Computed values

ε-Cu3Sb (Pmmn), (001) surface
functional: the study of adsorption in BEEF-vdW (on RPBE's structures)
spread of the adsorption energy of H over BEEF-vdW's ensemble: 0.12 eV
spread of the adsorption energy of OOH over BEEF-vdW's ensemble: 0.35 eV
spread of the adsorption energy of H less that of OOH over BEEF-vdW's ensemble: 0.41 eV